At the r²SCAN level, a LiPrSb(101) slab (Pnma, No. 62) shows a work function φ of 3.28 eV.

At the r2SCAN+rVV10 level, Cs<sub>2</sub>PrBiS<sub>4</sub> (P2/m, No. 10) shows a DOS effective mass m<sub>d</sub>* of the conduction band of 0.58 m_e, a N<sub>C</sub> (300 K) of 1.1e+19 cm⁻³, an energy difference between the first and second conduction bands of 0.37 eV, a hole effective mass m<sub>h</sub>* of 0.68 m_e, a density of states effective mass of holes of 0.87 m_e and a valence band effective density of states N<sub>v</sub> at 300 K of 2e+19 cm⁻³.

According to r2SCAN+rVV10, Hf-Ti-Lu-O glass (cation ratio Hf:Ti:Lu = 47:29:24) (remark: a learned potential made the glass) has a high-frequency dielectric constant ε<sub>∞</sub> of 4.60 and a total static dielectric constant of 24.2.

According to r²SCAN, Ca<sub>2</sub>SnO<sub>4</sub> (Imma, No. 74) has a Ca-projected ⟨ω<sub>ph</sub>⟩ of 241 cm-1, a Sn-projected ⟨ω<sub>ph</sub>⟩ of 199 cm-1 and an O-projected ⟨ω<sub>ph</sub>⟩ of 410 cm-1.